Simulation summary

r2SCAN gives a (001)-oriented tetragonal CaMn2P2 surface in I4/mmm (a half layer of Ca termination above P) a surface energy σ of 0.6 J/m².
LDA predicts that orthorhombic TaW2 in Cmme has a mean density of states in a window of roughly ±0.2 eV centred on E_F of 0.509 states/eV per atom.
r2SCAN+rVV10 predicts that orthorhombic LaBO3(011) with a hexagonal perovskite Ba5Nb4O15(0001) overlayer has a work per unit area to separate the interface into two free surfaces of 1.24 J/m², a shortest distance across the interface of 2.51 Å and an interface dipole potential of -0.64 eV.
r2SCAN predicts that Y3Mg3PtSi2 in P-62m has an Y 4d orbital occupancy per atom of 2.2, a normalized first moment of the occupied Y 4d projected density of states about E_F of -2.06 eV, a Pt 5d orbital occupancy per atom of 9.2, a normalized first moment of the occupied Pt 5d projected density of states about E_F of -3.29 eV, a Si 3p orbital occupancy per atom of 3.6 and a normalized first moment of the occupied Si 3p projected density of states about E_F of -2.20 eV.
r2SCAN+rVV10 gives rhombohedral RbLi2YCl6 in R-3 a conduction-band effective mass parallel to the ab plane of 2.4 m_e and a c-axis electron effective mass of 21 m_e.
PET-OMat-S+D3(BJ) (machine-learned potential) predicts that tetragonal OF2 in I41/amd (P = 0.5 GPa) has a V/N of 16 A^3/atom.
r2SCAN+rVV10 gives orthorhombic BaSm2Te4 in Pnma a Ba 5p orbital occupancy per atom of 6.0, an occupied Ba 5p band centre relative to the VBM of -13.31 eV, a Sm 5d orbital occupancy per atom of 1.9, a Te 5s orbital occupancy per atom of 1.7, an occupied Te 5s band centre relative to the VBM of -10.30 eV and a Te 5p orbital occupancy per atom of 4.8.
r2SCAN predicts that rhombohedral PtAu2 in R-3m has a V/N of 17 A^3/atom.
r2SCAN and HSE06 gives triclinic AgMg2WO6 in P1 (remark: signs depend on the cell's orientation) an e21 coefficient of 0.06 C/m2, an e22 coefficient of 0.55 C/m2, an e23 coefficient of 0.40 C/m2, an e24 coefficient of 0.47 C/m2, an e25 coefficient of 0.24 C/m2 and an e26 coefficient of 0.21 C/m2.
r2SCAN gives monoclinic AgBiW2O8 in C2/m a mass density of 8.39 g/cc.
r2SCAN+rVV10 predicts that cubic Ge(111) with a hexagonal Hf2S(0001) overlayer (remark: this method failed a lab check: work of separation) has a work per unit area to separate the interface into two free surfaces of 3.27 J/m².
r2SCAN with spin–orbit coupling gives tetragonal Ti3VZn2 in P4/mmm a V orbital magnetic moment (spin quantization axis along c) of -0.022 μ_B and an orbital magnetic moment of vanadium with spins along the b axis of -0.019 μ_B.